DFT results

Calculations on the largely disordered Ba/amorphous HfSiO₄ interface, with 7 O/nm² at the interface with DFT-r2SCAN (remark: a learned potential made the glass) yield a vacuum WF of the gate electrode with the dielectric removed of 2.456 eV.

Calculations on crystalline CuW on amorphous HfSiO4 with DFT-r2SCAN (remark: a learned potential made the glass) yield a vacuum WF of the gate electrode with the dielectric removed of 4.160 eV and an unrelaxed W_sep of 1.889 J/m^2.

With DFT-r2SCAN, we obtain for the crystalline Ti₃WC₄/amorphous HfO₂ interface, with 4.5 O/nm² at the interface (remark: a learned potential made the glass) a vacuum WF of the gate electrode with the dielectric removed of 5.087 eV.

With DFT-r2SCAN, we obtain for the crystalline Zr₃WN₄/amorphous ZrO₂ interface, with 2 O/nm² at the interface (remark: a learned potential made the glass) a vacuum WF of the gate electrode with the dielectric removed of 4.823 eV and an unrelaxed W_sep of 4.196 J/m^2.

Calculations on the Hf₃Ti/amorphous Al₂O₃ interface with DFT-r2SCAN (remark: a learned potential made the glass) yield a vacuum WF of the gate electrode with the dielectric removed of 3.491 eV and an unrelaxed W_sep of 4.328 J/m^2.

Calculations on the largely disordered La₃Cu/amorphous Al₂O₃ interface, with 4.5 O/nm² at the interface with DFT-r2SCAN (remark: a learned potential made the glass) yield a vacuum WF of the gate electrode with the dielectric removed of 2.829 eV.

With DFT-r2SCAN, we obtain for the Zn₃Mn/amorphous ZrO₂ interface (remark: a learned potential made the glass) a vacuum WF of the gate electrode with the dielectric removed of 4.090 eV and an unrelaxed W_sep of 0.921 J/m^2.

Calculations on the Co₃Au/amorphous Al₂O₃ interface with DFT-r2SCAN (remark: a learned potential made the glass) yield a vacuum WF of the gate electrode with the dielectric removed of 4.53 eV and an unrelaxed W_sep of 0.918 J/m^2.

With DFT-r2SCAN, we obtain for the largely disordered PdSc/amorphous Al₂O₃ interface, with 4.5 O/nm² at the interface (remark: a learned potential made the glass) a vacuum WF of the gate electrode with the dielectric removed of 3.337 eV.

With DFT-r2SCAN, we obtain for the NiTa/amorphous HfSiO₄ interface (remark: a learned potential made the glass) a vacuum WF of the gate electrode with the dielectric removed of 4.095 eV and an unrelaxed W_sep of 1.640 J/m^2.

Calculations on the crystalline Mo₃TaN₄/amorphous Al₂O₃ interface, with 2 O/nm² at the interface with DFT-r2SCAN (remark: a learned potential made the glass) yield a vacuum WF of the gate electrode with the dielectric removed of 4.618 eV and an unrelaxed W_sep of 2.423 J/m^2.

Calculations on largely disordered AuCr on amorphous Al2O3 with DFT-r2SCAN (remark: a learned potential made the glass) yield a vacuum WF of the gate electrode with the dielectric removed of 4.261 eV and an unrelaxed W_sep of 1.996 J/m^2.

Calculations on the CaGa/amorphous HfO₂ interface with DFT-r2SCAN (remark: a learned potential made the glass) yield a vacuum WF of the gate electrode with the dielectric removed of 2.82 eV and an unrelaxed W_sep of 2.60 J/m^2.

With DFT-r2SCAN, we obtain for largely disordered Tl on amorphous ZrO2 with 4.5 O/nm² between them (remark: a learned potential made the glass) a vacuum WF of the gate electrode with the dielectric removed of 4.683 eV.

With DFT-r2SCAN, we obtain for the V₃Al/amorphous ZrO₂ interface (remark: a learned potential made the glass) a vacuum WF of the gate electrode with the dielectric removed of 3.926 eV and an unrelaxed W_sep of 2.949 J/m^2.

Calculations on the largely disordered Zr₃Ni/amorphous Al₂O₃ interface, with 4.5 O/nm² at the interface with DFT-r2SCAN (remark: a learned potential made the glass) yield a vacuum WF of the gate electrode with the dielectric removed of 3.459 eV.